Within MS2, tetragonal Y-Ga compound Y₃Ga (P4/mmm) is found to have a cell volume (Z = 1) of 111.6 Å³. Within DFT (r2SCAN), tetragonal Rb-In compound RbIn₃ (P4/mmm) is found to have a unit-cell volume (8 atoms) of 356.6 Å³. Within Tersoff (force field), tetragonal gallium nitride (P4₂/mnm) is found to have a volume of the conventional unit cell of 97.53 Å³ and a number of atoms in the cell of 8. tetragonal MgCo₂P₂ (magnesium cobalt phosphide) (I4/mmm) was studied in DFT (r2SCAN), where its unit cell volume (10 atoms) equals 126.9 Å³. C3Si2 (R3m) was studied in MEAM (force field), where its unit cell volume (hexagonal axes) equals 263.4 Å³, its number of atoms in the cell equals 30 and its volume per atom equals 8.782 Å³. Y2O3 (R-3c) was studied in PET-MAD-S 1.6 (machine-learned potential), where its conventional cell volume (hexagonal axes) equals 437.5 Å³ and its number of formula units Z equals 6. tetragonal Ag₁₂Sn₂BiAs (silver tin bismuth arsenide) (I4/mmm) was studied in DFT (r2SCAN), where its volume of the unit cell (32 atoms) equals 606.3 Å³. cubic Cs₃RbCl₄ (cesium rubidium chloride) (Im3̄m) was studied in MACE-MPA-0 (machine-learned potential), where its unit cell volume (16 atoms) equals 574.2 Å³. orthorhombic Ti₂MoSi₆ (titanium molybdenum silicide) (C222) was studied in DFT (r2SCAN), where its volume of the conventional unit cell (Z = 2) equals 246.8 Å³. Within DFT (LDA), orthorhombic magnesium tetraboride (Pnma) is found to have a unit-cell volume (20 atoms) of 172.0 Å³ and a volume per atom of 8.600 Å³. CrAs (Pnma) was studied in SCAN, where its unit cell volume equals 131.8 Å³ and its number of formula units Z equals 4. orthorhombic HfTiN (hafnium titanium nitride) (Cmmm) was studied in SevenNet-0 (machine-learned potential), where its unit cell volume (Z = 4) equals 167.7 Å³ and its volume per atom equals 13.97 Å³. tetragonal Sc-Zr-Ru compound ScZrRu₂ (P4/mmm) was studied in DFT (r2SCAN), where its cell volume equals 67.24 Å³ and its number of formula units Z equals 1. epsilon-FeSi (P213) was studied in DFT (r2SCAN), where its unit-cell volume (Z = 4) equals 85.45 Å³ and its volume per atom equals 10.68 Å³. Within hybrid DFT (HSE06), tetragonal MgSTe₄Zn₄ (I4̄m2) is found to have a unit cell volume of 556.7 Å³ and a number of atoms in the cell of 20. tetragonal Rb₂AuGaF₆ (rubidium gold gallium fluoride) (I4/mmm) was studied in hybrid DFT (HSE06), where its cell volume (20 atoms) equals 360.0 Å³ and its volume per atom equals 18.00 Å³.